{"compound": "CaLaRh2", "space_group": "Fm-3m", "method": "optB88-vdW", "unit-cell volume [Å³]": 343.7, "number of atoms in the cell": 16, "volume per atom [Å³]": 21.48}
{"compound": "SnPb3S4", "space_group": "Pm-3m", "method": "MACE-MPA-0 (machine-learned potential)", "cell volume (Z = 1) [Å³]": 213.7}
{"compound": "AuNi3", "space_group": "Pm-3m", "method": "EAM (force field)", "conventional cell volume (4 atoms) [Å³]": 49.50}
{"compound": "RuW7", "space_group": "Im-3m", "method": "PBEsol", "volume of the unit cell [Å³]": 247.3, "number of atoms in the cell": 16}
{"compound": "Al3As2P", "space_group": "Imm2", "method": "MACE-MPA-0+D3(BJ) (machine-learned potential)", "unit cell volume (Z = 2) [Å³]": 262.0}
{"compound": "Ti3V3MoFe", "space_group": "R-3", "method": "HSE06", "unit-cell volume (hexagonal axes, Z = 6) [Å³]": 685.4}
{"compound": "MgNiO2", "space_group": "R-3m", "method": "PET-OMat-S (machine-learned potential)", "unit cell volume (hexagonal axes, Z = 3) [Å³]": 113.9}
{"compound": "ordered AuIn0.5Al0.5Te2", "space_group": "I-42m", "method": "r2SCAN", "volume of the conventional unit cell (16 atoms) [Å³]": 506.9}
{"compound": "VCuAu", "space_group": "Ama2", "method": "PBEsol", "unit cell volume (12 atoms) [Å³]": 167.2}
{"compound": "Zn2GeSiP4", "space_group": "I-4", "method": "PET-OMAD-S+D3(BJ) (machine-learned potential)", "cell volume [Å³]": 298.7, "number of formula units Z": 2}
{"compound": "LiGa2Al3Te2Se6", "space_group": "C2", "method": "r2SCAN+rVV10", "unit-cell volume [Å³]": 720.2, "number of atoms in the cell": 28}
{"compound": "Cu2Cr3TiS8", "space_group": "R-3m", "method": "r2SCAN", "unit cell volume (hexagonal axes, 42 atoms) [Å³]": 724.9, "volume per atom [Å³]": 17.26}